First-principles data

Co<sub>4</sub>Ti<sub>3</sub>Al (space group Im-3m, no. 229) by r2SCAN → unit cell volume (16 atoms) 205.3 Å³, volume per atom 12.83 Å³
InPd<sub>6</sub>Te (space group P4/mmm, no. 123) by PBEsol → conventional cell volume (Z = 1) 127.7 Å³